Ba₂PbSnSe₃S (Pm, No. 6), -1% uniaxial strain along [001] / PBEsol / lowest Γ-point phonon frequency excluding acoustic modes (imaginary reported as negative): 30.86 1/cm
Ca2MgBiSb (Cmc21), electrons / HSE06+SOC / S (900 K, doping 1e+18 cm⁻³): -77 μV K⁻¹ / S (900 K, doping 1e+19 cm⁻³): -270 μV K⁻¹ / S (900 K, doping 1e+20 cm⁻³): -149 μV K⁻¹
Zr₂Fe₂Sn (P4/mbm, No. 127), double counting: fixed, bands: r2scan, kelvin: 600 / r2SCAN+DMFT at 600 K with a fixed double counting, paramagnetic / paramagnetic DMFT band gap: 0.0 eV
CrMnB₃ (Cmcm, No. 63) / r2SCAN / worst-axis resistivity scaling figure of merit ρ0 × λ: 40.5 ×10⁻¹⁶ Ω m²
KNaLi2Te2 (P4mm) / PBEsol / formation energy per atom: -1.01 eV atom⁻¹
CsYbAlTe₃ (Cmcm, No. 63) / r2SCAN+rVV10 / reflectivity at 450 nm: 21 % / reflectivity at 550 nm: 19 % / reflectivity at 633 nm: 19 % / reflectivity at 650 nm: 19 %
FeRhPt₁₄ (Amm2, No. 38) / r2SCAN / D(EF) with spin-orbit interaction: 1.25 per eV per atom / cohesive energy per atom with spin-orbit coupling (SOC): 5.17 eV atom⁻¹
Sr₅P₂O₂ (P4₂/mbc, No. 135) / r2SCAN / formation energy per atom: -2.02 eV atom⁻¹
ordered Mg₀.₅Cd₀.₅Te (P3m1, No. 156), electrons / HSE06+SOC / S (600 K, doping 1e+18 cm⁻³): -590 μV K⁻¹ / S (600 K, doping 1e+19 cm⁻³): -392 μV K⁻¹ / S (600 K, doping 1e+20 cm⁻³): -202 μV K⁻¹ / S (600 K, doping 1e+21 cm⁻³): -57 μV K⁻¹
FeTh₂S₅ (C2/c, No. 15) / r2SCAN / magnetic moment per atom: 0.00 μ_B/atom
Y₂Fe₆Ge₃ (P-62m, No. 189) / r2SCAN / worst-axis resistivity scaling figure of merit ρ0 × λ: 39.4 ×10⁻¹⁶ Ω m²
MgAl₂Se₄ (Aem2, No. 39) / MS-PBEl (remark: doubtful: it includes the strain energy of another functional's geometry) / total energy with respect to the I-4-ordered phase: 20.83 meV per atom
LiNiFeF₆ (P4₂nm, No. 102) / r2SCAN+U shifted to the HSE06 gap / refractive index for 589 nm light polarised normal to the c axis: 1.57 / real part of the refractive index for E ∥ c at 589 nm: 1.60
UIrSi2 (Immm) / r2SCAN (remark: doubtful) / bulk modulus B0: 151 GPa
CsRb₃K₂F₆ (C2/m, No. 12) / r2SCAN / average volume of cesium atoms by Bader partitioning: 34.3 Å^3 / average volume of rubidium atoms by Bader partitioning: 26.2 Å^3 / average volume of potassium atoms by Bader partitioning: 20.4 Å^3 / average volume of fluorine atoms by Bader partitioning: 18.4 Å^3
YRh4Ge6 (I-42m) / r2SCAN / CIELAB lightness: 76 / a* coordinate in CIELAB color space: -2 / b* value: 1 / C* value in CIELAB color space: 2